Simulation summary

Hg(IO3)2 (P21/c) by r²SCAN+D4 → minimum optical phonon frequency at q = 0 46 cm-1, wavenumber of the highest vibrational mode at the Brillouin zone center with TO–LO splitting 795 cm-1, lowest principal value of static ε$_{r}$ 13.32
rhombohedral K$_{6}$Ba$_{3}$P$_{4}$ (R3m, rhombohedral) by PBEsol → E$_{form}$ -0.56 eV atom⁻¹
NaGaH3 (P21/c) by r2SCAN → signed distance to the hull of all other phases (positive above) -2 meV per atom
tetragonal GdCoC (P4$_{2}$/mmc, tetragonal) by r2SCAN → ρ 8.06 g/cm3, signed distance to the hull of all other phases (positive above) -11 meV per atom, cohesive energy per atom 5.74 eV atom⁻¹, density of states at the Fermi level 0.49 per eV per atom
orthorhombic YPtGa (Pnma, orthorhombic) by r2SCAN → hyperbolic window width ΔE 0.00 eV, metric chroma (C*) 7, L* value 74, CIELAB a* 4, b* value 6, minimum plasma energy over polarizations 3.42 eV
Os2ReO6 (P21/c) by r2SCAN → E$_{form}$ -1.19 eV atom⁻¹
HgCdS2 (P3m1) by HSE06@PBE → calculated energy band gap 1.15 eV
chalcopyrite AgAlSe$_{2}$ (I-42d, tetragonal) by PBE+D3(BJ) → calculated energy band gap 1.42 eV; vs experimental value: band gap = 2.55 eV (chalcopyrite)